Computed values

| formula | space group | method | result |
|---|---|---|---|
| monoclinic Li6Gd(BO3)3 (LGBO) | P21/c | DFT-r2SCAN | unit cell volume 760.0 Å³; number of atoms in the cell 76; volume per atom 10.00 Å³ |
| tetragonal K2HgO2 | I4/mmm | DFT-PBEsol | unit cell volume 206.4 Å³; number of atoms in the cell 10 |
| monoclinic Nb2V2B3 | C2/m | HSE12s+SOC | volume of the unit cell 168.3 Å³; number of atoms in the cell 14; volume per atom 12.02 Å³ |
| orthorhombic Nb6Pd3Au | Amm2 | optB88-vdW | cell volume V 343.3 Å³; number of formula units Z 2 |